r2SCAN shifted to the HSE06 gap gives Ba3CaLa2Cu6O13 (Cm, #8) a long-wavelength refractive index of 2.37, an ε_inf of 5.62, a refractive index n (λ = 589 nm) of 2.67, an optical birefringence (λ → ∞) of 0.462, an optical anisotropy Δn (589 nm) of 0.755 and a photon energy at which the direct absorption coefficient reaches 1 μm⁻¹ of 2.66 eV.
PBE0-1/3 gives La2Te2S (R-3m, #166) (under biaxial strain of -1.5% in the (0001) plane) a calculated energy gap of 2.68 eV.
MACE-MPA-0 (machine-learned potential) gives ScHfNO2 (I212121) (remark: without LO-TO splitting) a highest-frequency Γ mode without LO–TO splitting of 814 1/cm.
DFT-r2SCAN gives La2AlCrS6 (P2_1/c, #14) a magnetic Curie temperature of 24 K, a mean-field critical temperature of 30 K, an asymptotic Curie temperature of 30 K, a magnon bandwidth of 7.6 meV, a magnon stiffness of 37 meV Å² and an exchange stiffness constant of 0.22 pJ/m.
r2SCAN+U shifted to the HSE06 gap gives K3FeO3 (C2/m) a photon energy at which the direct absorption coefficient reaches 1 μm⁻¹ of 3.84 eV, a calculated E_onset − E_g of 0.19 eV, a photon energy at which the direct absorption coefficient reaches 10 μm⁻¹ of 4.32 eV, a direct optical absorption coefficient α at λ = 589 nm of 0.00 per μm and an ideal solar cell efficiency for a 0.5 μm thick absorber with direct absorption only of 0.4 %.
HISS gives Mo2AuC (P6_3/mmc, #194) (constrained to the Nb2AuC lattice) a calculated energy gap of 0.00 eV.
DFT-r2SCAN gives LaPdSi (P-6m2) (-2.4% uniaxial strain along [1-100]) a lattice parameter a of 4.177 Å, a length of lattice vector c of 4.375 Å, a ρ_calc of 6.744 g/cm³, a mean nearest-neighbour distance of 2.681 Å, a shortest La nearest-neighbour distance of 3.216 Å and a longest La–X distance (X = first-shell neighbor) of 3.301 Å.
DFT-r2SCAN gives SnSi4Ge2C (Cm, #8) (under biaxial strain of -4.5% in the (001) plane) a volume per atom of 18.2 A^3/atom.